Simulation summary

Q: What does r2SCAN+rVV10 give for monoclinic Sm2Mn3Sb4S12 (C2/m) (remark: in its own antiferromagnetic order; 4f moments left out)?
A: The magnetic moment per formula unit is 0.00 μB.

Q: What does r2SCAN+rVV10 give for monoclinic Sn4Br7Cl (Pm)?
A: The total magnetic moment is 0.00 μB/formula unit.